* Ca1 O11 Ti5 in Pnma, no. 62, hole transport: HSE06 hybrid DFT (remark: The holes are so heavy that they may hop rather than move in bands, which the calculation assumes) thermopower S with 1e+18 carriers/cm³ at 600 K 786 μV K⁻¹, thermopower S with 1e+19 carriers/cm³ at 600 K 587 μV K⁻¹, thermopower S with 1e+20 carriers/cm³ at 600 K 389 μV K⁻¹, thermopower S with 1e+21 carriers/cm³ at 600 K 188 μV K⁻¹
* tellurium(IV) oxide in P-1, no. 2, hole transport: HSE06 with spin–orbit coupling thermopower S with 1e+18 carriers/cm³ at 600 K 770 μV K⁻¹, thermopower S with 1e+19 carriers/cm³ at 600 K 572 μV K⁻¹, thermopower S with 1e+20 carriers/cm³ at 600 K 373 μV K⁻¹, thermopower S with 1e+21 carriers/cm³ at 600 K 172 μV K⁻¹